First-principles data

At the r²SCAN level, shandite-type Co3InSnS2 (temp. 600 K) shows a cubic forces at classical thermal displacements percent of harmonic of 24, a four phonon percent of heat carrying phonons scattering of 19 and a tunnelling percent of conductivity of 8.
At the r²SCAN level, Y8NiAg2 (space group C2/m) shows a mean Bader charge (Y) of 1.06 e, a mean Bader charge (Ni) of -3.03 e and a mean Bader charge (Ag) of -2.73 e.
At the r²SCAN level, Zr4RuZn3 (space group P4/mmm) shows an energy of formation of -0.41 eV per atom.
According to r²SCAN, Au6GaAl2 (space group C2/c) has an energy of formation of -0.23 eV per atom.
At the r²SCAN level, ScMgAl (space group P63/mmc) shows an interband ε2 (3 eV) of 13 and an interband ε2 (5 eV) of 7.3.
At the r²SCAN level, Sr2BiGaO5 (space group Cmc21) shows a mean Bader basin volume (Sr) of 16.4 Å³, a mean Bader basin volume (Bi) of 19.2 Å³, a mean Bader basin volume (Ga) of 9.1 Å³ and a mean Bader basin volume (O) of 15.2 Å³.
At the r²SCAN level, KLaSi(CN2)4 (space group P21212) shows an electron Frohlich coupling of 7.45, a hole Frohlich coupling of 6.93 and a mean longitudinal polar phonon of 48 meV.
At the r²SCAN level, Ti4Nb2Ge3C3 (space group C2/c) shows a plasma frequency of 4.28 eV, a rms Fermi velocity of 4.84 ×10⁵ m/s, a resistivity times mean free path of 14.2 ×10⁻¹⁶ Ω m², a lowest plasma frequency of 3.25 eV, a highest plasma frequency of 4.72 eV and a resistivity times mean free path along best axis of 12.3 ×10⁻¹⁶ Ω m².
According to r²SCAN+U+rVV10, RbCdMnCl5 (space group C2/c) has a mean electron mass of 0.59 electron masses.
According to r²SCAN, Mn2GaGe (space group I4mm) has a bulk modulus of 71 GPa.
At the r²SCAN shifted to the HSE06 gap level, Ca2PuO6 (space group Pnnm) shows a refractive index at long wavelengths of 2.03, an electronic permittivity of 4.14, a refractive index at 589 nm of 2.16, a birefringence at long wavelengths of 0.128, a birefringence at 589 nm of 0.134 and an onset of direct absorption at 1 per μm of 2.54 eV.
At the r²SCAN with spin–orbit coupling level, hole transport in Cu2ZnSiTeS3 (space group Cm) (remark: The undoped crystal's own electrons and holes change the coefficient by 10 μV/K or more up to 10¹⁸ per cm³ at 900 K, and the second set's often at heavier doping and lower temperature too. Those values hang on the gap, and on giving electrons and holes the same relaxation time. r2SCAN usually makes a gap too narrow. HSE06 gives these bands a gap of 1.84 eV) shows a Seebeck coefficient at 900 K (doping 1e+18 per cm³) of 710 μV/K, a Seebeck coefficient at 900 K (doping 1e+19 per cm³) of 542 μV/K, a Seebeck coefficient at 900 K (doping 1e+20 per cm³) of 344 μV/K and a Seebeck coefficient at 900 K (doping 1e+21 per cm³) of 152 μV/K.
According to GGA-PBEsol, Ti4AuAg (space group P4/mmm) has a density of states within about 0.2 eV of the Fermi level of 0.598 states/eV per atom, a shear modulus (Hill average) of 51.37 GPa, a Young's modulus (Hill average) of 136.9 GPa, an elastic constant C11 of 219.3 GPa, an elastic constant C12 of 55.35 GPa and an elastic constant C13 of 128.9 GPa.
According to r²SCAN, Co3Ni (space group Pmm2) has a reflectance (450 nm) of 68 %, a reflectance (550 nm) of 70 %, a reflectance (633 nm) of 67 % and a reflectance (650 nm) of 67 %.
At the r²SCAN+U level, Fe2Si2O7 (space group P21/c) shows a nearest neighbours (Si–O) of 1.60 Å and a nearest neighbours (Fe–O) of 1.83 Å.
At the r²SCAN shifted to the HSE06 gap with spin–orbit coupling level, Rb4PbMg3F12 (space group Im-3m) shows a refractive index at long wavelengths of 1.52, an electronic permittivity of 2.30, a refractive index at 589 nm of 1.53, a Abbe number of 60, an onset of direct absorption at 1 per μm of 6.10 eV and a calculated onset above band gap of 0.00 eV.
At the r²SCAN level, Ba6NiPd2Au (space group R3) shows an elastic constant (C11) of 32.0 GPa, an elastic constant (C12) of 15.7 GPa, an elastic constant (C13) of 14.3 GPa, an elastic constant (C33) of 29.2 GPa, an elastic constant (C44) of 11.2 GPa and an elastic constant (C14) of -0.8 GPa.
At the r²SCAN with spin–orbit coupling level, hole transport in inverse spinel magnesium indium oxide (space group P4122) shows a Seebeck coefficient at 600 K (doping 1e+18 per cm³) of 831 μV/K, a Seebeck coefficient at 600 K (doping 1e+19 per cm³) of 632 μV/K, a Seebeck coefficient at 600 K (doping 1e+20 per cm³) of 434 μV/K and a Seebeck coefficient at 600 K (doping 1e+21 per cm³) of 238 μV/K.
At the r²SCAN with HSE06 band edges level, Ca_{i} in ordered Sr0.2Ca0.8O (space group C2/m) (at the allowed chemical potentials that minimize its formation energy) shows a formation energy with Fermi level in mid gap of 3.48 eV.
At the r²SCAN level, Ni3ZnB (space group Pmma) shows a plasma frequency of 4.25 eV, a rms Fermi velocity of 4.15 ×10⁵ m/s, a resistivity times mean free path of 12.6 ×10⁻¹⁶ Ω m², a lowest plasma frequency of 3.42 eV, a highest plasma frequency of 5.16 eV and a resistivity times mean free path along best axis of 8.70 ×10⁻¹⁶ Ω m².
In experiments on GaN (P63mc), the thermal conductivity is 2 W/(cm K), or 200 W/(m K) (single crystal, 1e+18 carriers per cm³, in the basal plane, 298 K, n-type, laser flash). At the r²SCAN level, β-gallium nitride (temperature: 300) shows a lattice thermal conductivity in its best direction at 300 K by the Boltzmann equation in r2SCAN of 224.03 W/(m K), a mean lattice thermal conductivity with one isotope of each element at 300 K by the Boltzmann equation in r2SCAN of 322.93 W/(m K), a share of the heat-carrying phonons' scattering that is by four-phonon collisions at 300 K by the Boltzmann equation in r2SCAN of 6.0 %, a free path beyond which half of the heat is carried at 300 K by the Boltzmann equation in r2SCAN of 290.3 nm, a lattice thermal conductivity along a at 300 K by the Boltzmann equation in r2SCAN of 224.03 W/(m K) and a lattice thermal conductivity along b at 300 K by the Boltzmann equation in r2SCAN of 224.03 W/(m K).
At the r²SCAN+U level, Ba2SrY2Cu2PtO10 (space group C2/m) shows a net moment of 0.00 μB per atom.
According to r²SCAN, BaCaBiAmO6 (space group P-1) has a quadrupole coupling size (Ca) of 4.73 MHz and a highest NQR line (Ca) of 1.01 MHz.
According to PET-OMat-S (machine-learned potential), K4STe (space group R-3m) (remark: without LO-TO splitting) has a top optical phonon of 167 cm⁻¹.
At the r²SCAN level, Ba2CaPt2 (space group P4/mbm) shows a volume of 30.6 Å³ per atom.
According to r²SCAN+U, MnInCr2O6 (space group P1) has a net moment of 0.00 μB per atom.
According to r²SCAN, Sc3AgGa2 (space group P-3m1) has an interband ε2 (3 eV) of 13 and an interband ε2 (5 eV) of 8.6.
According to r²SCAN, Ca3Zn4Ga2 (space group C2/m) has a width of hyperbolic range of 0.00 eV and a mean interband ε2 from 800 to 2500 nm of 41.
According to r²SCAN, WNi2RhPt2 (space group Pmc21) has a net spin moment (with spin-orbit coupling) of 0.32 μB per formula unit.
According to r²SCAN+rVV10, ordered Sn0.125Ge0.875Te (space group R3m) has a mean electron mass of 0.23 electron masses.
At the r²SCAN+rVV10 level, La4SI5 (space group C2/m) shows a unscreened plasma energy of free electrons of 1.56 eV, a least unscreened plasma energy over polarisations of 0.41 eV, a lowest plasmon of 14.33 eV, a sunlight absorbed by an opaque piece of 64 %, a daylight through a 10 nm film of 68 % and a width of hyperbolic range of 0.03 eV.
At the r²SCAN level, AcCoC2 (space group Amm2) shows a states at Fermi level with spin-orbit coupling of 0.30 per eV per atom.